First-principles data

Formula; Symmetry; Theory; Total magnetic moment per formula unit [μB]
PdAs3; Im-3, #204; r²SCAN+rVV10; 0.00